DFT results

Q: What does r2SCAN+rVV10 give for non-crystalline Nb-Ta-O (cation ratio Nb:Ta = 94:6) (remark: a learned potential made the glass; the cells have voids)?
A: The longitudinal acoustic velocity is 4.39 km s⁻¹ and the transverse elastic wave velocity is 2.38 km s⁻¹.